Computed values

At the DFT (r2SCAN) level, Fe3Al2B2 (space group Cmmm) shows a unit cell volume of 140.0 Å³, a number of formula units Z of 2 and a volume per atom of 10.00 Å³.

According to DFT (PBEsol), MnFe3PtNi3 (space group Cm) (remark: not the ground state) has a volume of the conventional unit cell of 183.5 Å³ and a number of atoms in the cell of 16.

According to SevenNet-0 (machine-learned potential), Mn2PtNi9 (space group P-3m1) has a volume of the conventional unit cell (12 atoms) of 137.4 Å³.

According to r²SCAN+rVV10, BaEuCu2Sb2 (space group P-3m1) has a volume of the conventional unit cell of 158.0 Å³ and a number of formula units Z of 1.

According to optB86b-vdW, rock salt TmAs (space group Fm-3m) has a unit cell volume of 184.7 Å³ and a number of formula units Z of 4.

According to r²SCAN+rVV10, NaTlSe2 (space group R-3m) has a unit cell volume (hexagonal axes, Z = 3) of 298.9 Å³.

At the PET-OMat-S (machine-learned potential) level, ZrMo2SiC4 (space group P3m1) shows a cell volume (8 atoms) of 104.1 Å³ and a volume per atom of 13.02 Å³.

At the r²SCAN+U level, NiV2O6 (space group P21/c) shows a unit cell volume of 186.8 Å³, a number of formula units Z of 2 and a volume per atom of 10.38 Å³.

At the DFT (r2SCAN) level, YCoSi2 (space group Cmcm) shows a conventional cell volume of 257.6 Å³ and a number of formula units Z of 4.

At the DFT (r2SCAN) level, SrPdAuAsSb (space group P4/nmm) shows a conventional cell volume (10 atoms) of 229.2 Å³ and a volume per atom of 22.92 Å³.

According to DFT (r2SCAN), Zr9Re4O3 (space group P63/mmc) has a unit cell volume (32 atoms) of 539.2 Å³.

At the DFT (r2SCAN) level, CdCN2 (space group R-3m) shows a unit cell volume (hexagonal axes, Z = 3) of 159.7 Å³.